Computed values

r2SCAN+rVV10 gives Ba4SiI3 in P2/c, monoclinic an energy above the ground-state hull of 0.0 meV/atom, an E_coh per atom of 3.67 eV/atom, a DOS at the Fermi level of 0.35 per eV per atom, an unrenormalized Sommerfeld coefficient γ_0 of 6.64 mJ/(mol K²), a D_calc of 4.67 g/cm³ and a formation energy with SOC of -1.404 eV/atom.
r²SCAN gives Co3NiSi8 in Pm-3m an energy above the ground-state hull of 0.0 meV/atom, an E_coh per atom of 5.10 eV/atom, a DOS at the Fermi level of 0.26 per eV per atom, an unrenormalized Sommerfeld coefficient γ_0 of 7.4 mJ/(mol K²) and a D_calc of 5.06 g/cm³.
r2SCAN+rVV10 gives Sr3Th2PaP6 (strontium thorium protactinium phosphide) in C2/m, monoclinic an energy above the ground-state hull of 9 meV/atom, an E_coh per atom of 5.45 eV/atom, a DOS at the Fermi level of 0.41 per eV per atom, an unrenormalized Sommerfeld coefficient γ_0 of 11.5 mJ/(mol K²), a D_calc of 5.95 g/cm³ and a formation energy with SOC of -1.565 eV/atom.
r²SCAN predicts that Mo10Si5P in I422, tetragonal has an energy above the ground-state hull of 44 meV/atom, an E_coh per atom of 5.57 eV/atom, a DOS at the Fermi level of 0.64 per eV per atom, an unrenormalized Sommerfeld coefficient γ_0 of 24.2 mJ/(mol K²) and a D_calc of 8.31 g/cm³.
r²SCAN predicts that La3Pd2Si2N3 in I4/mmm, tetragonal has an energy above the ground-state hull of 4 meV/atom, an E_coh per atom of 5.68 eV/atom, a DOS at the Fermi level of 0.39 per eV per atom, an unrenormalized Sommerfeld coefficient γ_0 of 9.1 mJ/(mol K²) and a D_calc of 7.04 g/cm³.
r²SCAN gives the Mg-Zr-Rh-Sn compound Mg2ZrRh4Sn in P4/mmm, tetragonal an energy above the ground-state hull of 0.0 meV/atom, an E_coh per atom of 5.04 eV/atom, a DOS at the Fermi level of 0.26 per eV per atom, an unrenormalized Sommerfeld coefficient γ_0 of 4.88 mJ/(mol K²), a D_calc of 8.81 g/cm³ and a formation energy with SOC of -0.772 eV/atom.
r²SCAN predicts that Au7GeBi2 in P-4m2, tetragonal has an energy above the ground-state hull of 105 meV/atom, an E_coh per atom of 3.14 eV/atom, a DOS at the Fermi level of 0.39 per eV per atom, an unrenormalized Sommerfeld coefficient γ_0 of 9.1 mJ/(mol K²), a D_calc of 14.78 g/cm³ and a formation energy with SOC of 0.113 eV/atom.
r2SCAN+rVV10 gives Cs2AgCu2Br6 (cesium silver copper bromide) in C2/m, monoclinic an energy above the ground-state hull of 24 meV/atom, an E_coh per atom of 3.00 eV/atom, a DOS at the Fermi level of 0.27 per eV per atom, an unrenormalized Sommerfeld coefficient γ_0 of 7.0 mJ/(mol K²) and a D_calc of 4.77 g/cm³.
r²SCAN gives Pd8Sn2Te in I4/mmm an energy above the ground-state hull of 26 meV/atom, an E_coh per atom of 4.21 eV/atom, a DOS at the Fermi level of 0.40 per eV per atom, an unrenormalized Sommerfeld coefficient γ_0 of 10.3 mJ/(mol K²), a D_calc of 10.79 g/cm³ and a formation energy with SOC of -0.423 eV/atom.
r²SCAN predicts that the Mg-Pd compound MgPd5 in Cmmm, orthorhombic has an energy above the ground-state hull of 0.0 meV/atom, an E_coh per atom of 4.04 eV/atom, a DOS at the Fermi level of 1.01 per eV per atom, an unrenormalized Sommerfeld coefficient γ_0 of 14.22 mJ/(mol K²) and a D_calc of 10.23 g/cm³.
r²SCAN predicts that the Yb-Rh compound YbRh2 in Fd-3m, cubic has an energy above the ground-state hull of 0.0 meV/atom, an E_coh per atom of 4.94 eV/atom, a DOS at the Fermi level of 2.00 per eV per atom, an unrenormalized Sommerfeld coefficient γ_0 of 14.16 mJ/(mol K²), a D_calc of 12.11 g/cm³ and a formation energy with SOC of -0.683 eV/atom.
r2SCAN+rVV10 predicts that Rb2HgU3S8 in Cm has an energy above the ground-state hull of 113 meV/atom, an E_coh per atom of 4.66 eV/atom, a DOS at the Fermi level of 0.14 per eV per atom, an unrenormalized Sommerfeld coefficient γ_0 of 4.6 mJ/(mol K²), a D_calc of 5.08 g/cm³ and a formation energy with SOC of -1.453 eV/atom.
r2SCAN+U+rVV10 gives PbCu2MnCl8 (lead copper manganese chloride) in P-1, triclinic an energy above the ground-state hull of 104 meV/atom, a DOS at the Fermi level of 0.28 per eV per atom, an unrenormalized Sommerfeld coefficient γ_0 of 7.9 mJ/(mol K²), a D_calc of 3.92 g/cm³ and a formation energy with SOC of -1.003 eV/atom.
r²SCAN predicts that ZrCu4Al2 in P21/m has an energy above the ground-state hull of 64 meV/atom, an E_coh per atom of 4.35 eV/atom, a DOS at the Fermi level of 0.41 per eV per atom, an unrenormalized Sommerfeld coefficient γ_0 of 6.72 mJ/(mol K²) and a D_calc of 6.74 g/cm³.
r²SCAN gives BaSr2CaAg in P4/mmm an energy above the ground-state hull of 45 meV/atom, an E_coh per atom of 2.21 eV/atom, a DOS at the Fermi level of 0.76 per eV per atom, an unrenormalized Sommerfeld coefficient γ_0 of 9.00 mJ/(mol K²) and a D_calc of 3.17 g/cm³.
r2SCAN+rVV10 gives SrCaLa2Te4 (strontium calcium lanthanum telluride) in P2/m, monoclinic an energy above the ground-state hull of 46 meV/atom, an E_coh per atom of 4.70 eV/atom, a DOS at the Fermi level of 0.47 per eV per atom, an unrenormalized Sommerfeld coefficient γ_0 of 8.88 mJ/(mol K²), a D_calc of 5.61 g/cm³ and a formation energy with SOC of -1.859 eV/atom.
r²SCAN predicts that the Sr-Ga-Sn compound Sr3GaSn2 in Pnma, orthorhombic has an energy above the ground-state hull of 61 meV/atom, an E_coh per atom of 3.13 eV/atom, a DOS at the Fermi level of 0.52 per eV per atom, an unrenormalized Sommerfeld coefficient γ_0 of 7.26 mJ/(mol K²), a D_calc of 4.63 g/cm³ and a formation energy with SOC of -0.680 eV/atom.
r²SCAN gives the Sc-Au-Zn compound ScAu2Zn3 in P6/mmm, hexagonal an energy above the ground-state hull of 25 meV/atom, an E_coh per atom of 2.99 eV/atom, a DOS at the Fermi level of 0.31 per eV per atom, an unrenormalized Sommerfeld coefficient γ_0 of 4.32 mJ/(mol K²), a D_calc of 10.4 g/cm³ and a formation energy with SOC of -0.460 eV/atom.
r²SCAN gives the La-Y compound La4Y5 in I4/mmm, tetragonal an energy above the ground-state hull of 39 meV/atom, an E_coh per atom of 4.00 eV/atom, a DOS at the Fermi level of 0.98 per eV per atom, an unrenormalized Sommerfeld coefficient γ_0 of 20.79 mJ/(mol K²) and a D_calc of 5.16 g/cm³.
r2SCAN+rVV10 predicts that the Ca-Ni-Bi compound CaNi4Bi12 in Im-3, cubic has an energy above the ground-state hull of 17 meV/atom, an E_coh per atom of 3.18 eV/atom, a DOS at the Fermi level of 0.51 per eV per atom, an unrenormalized Sommerfeld coefficient γ_0 of 20.6 mJ/(mol K²), a D_calc of 10.42 g/cm³ and a formation energy with SOC of -0.056 eV/atom.
r2SCAN+rVV10 predicts that La6In2ON in Fm-3m, cubic has an energy above the ground-state hull of 0.0 meV/atom, an E_coh per atom of 5.19 eV/atom, a DOS at the Fermi level of 0.40 per eV per atom, an unrenormalized Sommerfeld coefficient γ_0 of 9.4 mJ/(mol K²) and a D_calc of 6.89 g/cm³.
r²SCAN gives the Ta-Nb-Au compound TaNb4Au in P2/m, monoclinic an energy above the ground-state hull of 75 meV/atom, an E_coh per atom of 6.22 eV/atom, a DOS at the Fermi level of 0.98 per eV per atom, an unrenormalized Sommerfeld coefficient γ_0 of 13.80 mJ/(mol K²), a D_calc of 11.66 g/cm³ and a formation energy with SOC of -0.049 eV/atom.
r²SCAN predicts that the Y-Au-Zn compound YAu3Zn3 in R-3, rhombohedral has an energy above the ground-state hull of 74 meV/atom, an E_coh per atom of 3.13 eV/atom, a DOS at the Fermi level of 0.27 per eV per atom, an unrenormalized Sommerfeld coefficient γ_0 of 4.41 mJ/(mol K²), a D_calc of 11.23 g/cm³ and a formation energy with SOC of -0.463 eV/atom.
r²SCAN predicts that Y6BiP2S3 in C2/m, monoclinic has an energy above the ground-state hull of 67 meV/atom, an E_coh per atom of 5.49 eV/atom, a DOS at the Fermi level of 0.33 per eV per atom, an unrenormalized Sommerfeld coefficient γ_0 of 9.2 mJ/(mol K²), a D_calc of 5.31 g/cm³ and a formation energy with SOC of -1.929 eV/atom.
r²SCAN predicts that Ce2CrIrP2O2 in P-4m2, tetragonal has an energy above the ground-state hull of 0.0 meV/atom, an E_coh per atom of 6.04 eV/atom, a DOS at the Fermi level of 0.69 per eV per atom, an unrenormalized Sommerfeld coefficient γ_0 of 12.88 mJ/(mol K²), a D_calc of 7.92 g/cm³ and a formation energy with SOC of -2.164 eV/atom.
r²SCAN predicts that the Sr-Au-Sn compound Sr2Au6Sn3 in P-62m, hexagonal has an energy above the ground-state hull of 58 meV/atom, an E_coh per atom of 3.56 eV/atom, a DOS at the Fermi level of 0.41 per eV per atom, an unrenormalized Sommerfeld coefficient γ_0 of 10.6 mJ/(mol K²), a D_calc of 10.44 g/cm³ and a formation energy with SOC of -0.476 eV/atom.
r²SCAN predicts that the Nb-W compound NbW2 in Fmmm, orthorhombic has an energy above the ground-state hull of 12 meV/atom, an E_coh per atom of 7.50 eV/atom, a DOS at the Fermi level of 0.43 per eV per atom, an unrenormalized Sommerfeld coefficient γ_0 of 3.06 mJ/(mol K²), a D_calc of 15.47 g/cm³ and a formation energy with SOC of -0.041 eV/atom.
r²SCAN predicts that the Sr-Ca compound Sr5Ca4 in I4/mmm, tetragonal has an energy above the ground-state hull of 27 meV/atom, an E_coh per atom of 1.90 eV/atom, a DOS at the Fermi level of 1.01 per eV per atom, an unrenormalized Sommerfeld coefficient γ_0 of 21.42 mJ/(mol K²) and a D_calc of 2.19 g/cm³.
r²SCAN gives HfZr2Ni3PdAs4 in Pm, monoclinic an energy above the ground-state hull of 38 meV/atom, an E_coh per atom of 5.14 eV/atom, a DOS at the Fermi level of 0.15 per eV per atom, an unrenormalized Sommerfeld coefficient γ_0 of 3.8 mJ/(mol K²), a D_calc of 8.63 g/cm³ and a formation energy with SOC of -0.844 eV/atom.
r2SCAN+rVV10 predicts that Rb2CmBr6 in P-3m1, trigonal has an energy above the ground-state hull of 111 meV/atom, an E_coh per atom of 3.38 eV/atom, a DOS at the Fermi level of 0.67 per eV per atom, an unrenormalized Sommerfeld coefficient γ_0 of 1.91 ×10⁻⁴ k_B/K per atom, a D_calc of 4.84 g/cm³ and a total magnetic moment of 6 μB per formula unit.
r²SCAN predicts that Mg2NiRh in P4/mmm has an energy above the ground-state hull of 25 meV/atom, an E_coh per atom of 3.70 eV/atom, a DOS at the Fermi level of 0.39 per eV per atom, an unrenormalized Sommerfeld coefficient γ_0 of 3.64 mJ/(mol K²) and a D_calc of 6.14 g/cm³.
r²SCAN gives the Sr-Pt-Cu-Ga compound Sr2PtCu3Ga4 in P-4m2, tetragonal an energy above the ground-state hull of 56 meV/atom, an E_coh per atom of 3.69 eV/atom, a DOS at the Fermi level of 0.45 per eV per atom, an unrenormalized Sommerfeld coefficient γ_0 of 10.5 mJ/(mol K²), a D_calc of 7.35 g/cm³ and a formation energy with SOC of -0.453 eV/atom.